Calculated properties

LDA run on Cd₂ScZn (Fm3̄m, No. 225), on the lattice of ScAu2Zn finished: density of states within about 0.2 eV of the Fermi level = 0.314 states/eV per atom, mean Fermi velocity = 7.587 10⁵ m/s